Calculations on Sr2Cu3S4O (Imm2) with DFT-r2SCAN yield a volume of the conventional unit cell of 372.7 Å³ and a number of formula units Z of 2.
With r2SCAN+U+rVV10, we obtain for Na2MnCl6 (R-3) a cell volume V (hexagonal axes, 27 atoms) of 612.9 Å³.
Calculations on cubic Laves phase Fe2Hf with DFT-r2SCAN yield a unit cell volume of 347.5 Å³ and a number of atoms in the cell of 24.
With DFT-r2SCAN, we obtain for AlAuLa (P63/mmc) a cell volume V of 289.2 Å³, a number of formula units Z of 4 and a volume per atom of 24.10 Å³.